DFT results

## orthorhombic YNbO₄ (space group Cmmm, orthorhombic)
GGA-PBEsol results
unit cell volume: 156.1 Å³
number of formula units Z: 2

## tetragonal Li₂ZnGeS₄ (space group I4̄2m, tetragonal)
r2SCAN meta-GGA results
unit cell volume (16 atoms): 314.7 Å³